Crystal & Symmetry & Method & Result \\
\hline
orthorhombic Ti2Rh3Ir3 & Pmmm & r2SCAN meta-GGA & density of states at the Fermi energy including spin-orbit interaction 0.69 per eV per atom; E_coh (SOC) 6.26 eV per atom \\
Te3Se & Pmmn & r2SCAN+rVV10 & density of states at the Fermi energy including spin-orbit interaction 0.31 per eV per atom \\
tetragonal Ba2PdPt4Ge3 & P-4m2 & r2SCAN meta-GGA & density of states at the Fermi energy including spin-orbit interaction 0.51 per eV per atom \\
orthorhombic ZrPt2Zn & Pmmn & r2SCAN meta-GGA & density of states at the Fermi energy including spin-orbit interaction 0.33 per eV per atom; E_coh (SOC) 5.29 eV per atom \\